DFT results

At the r2SCAN+SOC level, Co1 Ga2 Ni9 (space group P4/mmm, #123) shows an orbital moments (spins along c, Co) of 0.071 μB and an orbital moments (spins along a, Co) of 0.076 μB. According to r2SCAN+SOC, Ag1 Mn2 Te4 (space group Fd-3m, #227) has an orbital moments (spins along a, Mn) of 0.041 μB and an orbital moments (spins along a, Te) of 0.021 μB. At the r2SCAN+SOC level, As1 Cr1 Mn1 (space group F-43m, #216) shows an orbital moments (spins along a, Cr) of -0.013 μB and an orbital moments (spins along a, Mn) of 0.010 μB. At the r2SCAN+SOC level, Rh4 V1 Zn3 (space group Pmmm, #47) shows an orbital moments (spins along c, V) of 0.001 μB. At the r2SCAN+SOC level, Co1 Ga3 Ti4 (space group P4/mmm, #123) shows an orbital moments (spins along c, Co) of 0.041 μB and an orbital moments (spins along a, Co) of 0.038 μB. At the r2SCAN+SOC level, Co3 Hf2 Ru1 (space group R-3m, #166) shows an orbital moments (spins along c, Ru) of 0.044 μB, an orbital moments (spins along c, Co) of 0.088 μB and an orbital moments (spins along a, Co) of 0.104 μB. According to r2SCAN+SOC, La3Co2Zn4 (space group C2/m) has an orbital moments (spins along [−0.19 0 1], Co) of 0.085 μB. At the r2SCAN+SOC level, Fe3Ni2 (space group R-3m) shows an orbital moments (spins along c, Ni) of 0.048 μB and an orbital moments (spins along a, Ni) of 0.049 μB. At the r2SCAN+SOC level, Cr1 La1 P2 Ru1 (space group I-4m2, #119) shows an orbital moments (spins along a, Ru) of -0.002 μB. According to r2SCAN+SOC, Ni2 Pd8 Zn1 (space group C2/m, #12) has an orbital moments (spins along b, Ni) of 0.070 μB. At the r2SCAN+SOC level, La2 Mn1 O6 Rh1 (space group C2/m, #12) shows an orbital moments (spins along b, Rh) of 0.009 μB. At the r2SCAN+SOC level, Co1 Ga1 La1 N1 (space group P4/nmm, #129) shows an orbital moments (spins along c, Co) of 0.029 μB. At the r2SCAN+SOC level, Co2 Hf1 Y2 (space group Immm, #71) shows an orbital moments (spins along b, Y) of -0.001 μB and an orbital moments (spins along b, Co) of 0.037 μB. At the r2SCAN+SOC level, Au2 Mn1 Pd1 (space group P4/mmm, #123) shows an orbital moments (spins along a, Pd) of 0.008 μB. According to r2SCAN+SOC, Co3 Ni3 Ti2 (space group Pmmm, #47) has an orbital moments (spins along a, Ti) of -0.004 μB and an orbital moments (spins along c, Ti) of -0.009 μB. According to r2SCAN+SOC, WCoNi4 (space group C2/m) has an orbital moments (spins along [1 0 −0.72], Co) of 0.088 μB and an orbital moments (spins along b, Co) of 0.083 μB. According to r2SCAN+SOC, Hf5 Mn1 Ru4 (space group P4/mmm, #123) has an orbital moments (spins along a, Mn) of 0.009 μB. At the r2SCAN+SOC level, Co1 Ga1 Pd1 Ti1 (space group F-43m, #216) shows an orbital moments (spins along a, Co) of 0.048 μB, an orbital moments (spins along a, Pd) of 0.006 μB, an orbital moments (spins along b, Co) of 0.048 μB and an orbital moments (spins along b, Pd) of 0.000 μB. At the r2SCAN+SOC level, Cr1 Mo1 Pt6 (space group P4/mmm, #123) shows an orbital moments (spins along c, Cr) of 0.061 μB and an orbital moments (spins along a, Cr) of 0.073 μB. According to r2SCAN+SOC, Ni2 Pd9 Zn1 (space group P4/mmm, #123) has an orbital moments (spins along c, Ni) of 0.083 μB and an orbital moments (spins along a, Ni) of 0.093 μB. According to r2SCAN+SOC, CrVO4 (chromium vanadate) (space group Imma, #74) has an orbital moments (spins along b, Cr) of -0.030 μB and an orbital moments (spins along c, Cr) of -0.026 μB. According to r2SCAN+SOC, NbFe4In (space group F-43m) has an orbital moments (spins along a, Nb) of -0.027 μB, an orbital moments (spins along a, Fe) of 0.048 μB and an orbital moments (spins along a, In) of 0.002 μB. At the r2SCAN+SOC level, Ir3 Mn1 (space group Pmmm, #47) shows an orbital moments (spins along a, Mn) of 0.081 μB and an orbital moments (spins along c, Mn) of 0.071 μB. According to r2SCAN+SOC, Au1 Pd1 V1 (space group I4mm, #107) has an orbital moments (spins along [1 −1 0], Pd) of 0.005 μB and an orbital moments (spins along [110], Pd) of -0.003 μB. At the r2SCAN+SOC level, Pt9 Rh1 V2 (space group P4/mmm, #123) shows an orbital moments (spins along c, V) of 0.037 μB and an orbital moments (spins along a, V) of 0.041 μB. At the r2SCAN+SOC level, ScZrCo2 (space group Fm-3m) shows an orbital moments (spins along a, Sc) of -0.009 μB, an orbital moments (spins along a, Zr) of -0.006 μB and an orbital moments (spins along a, Co) of 0.042 μB. At the r2SCAN+SOC level, Fe1 Ir1 (space group C2/m, #12) shows an orbital moments (spins along b, Fe) of 0.090 μB, an orbital moments (spins along [0.23 0 1], Fe) of 0.079 μB and an orbital moments (spins along [0.23 0 1], Ir) of -0.001 μB. According to r2SCAN+SOC, spinel ZnCr2S4 (space group Fd-3m) has an orbital moments (spins along a, Cr) of -0.019 μB. At the r2SCAN+SOC level, Co1 In1 Ni14 (space group Amm2, #38) shows an orbital moments (spins along c, Co) of 0.078 μB and an orbital moments (spins along b, Co) of 0.081 μB. According to r2SCAN+SOC, Pt1 Ru1 V2 (space group C2/m, #12) has an orbital moments (spins along b, V) of 0.002 μB, an orbital moments (spins along b, Ru) of 0.004 μB and an orbital moments (spins along b, Pt) of 0.003 μB.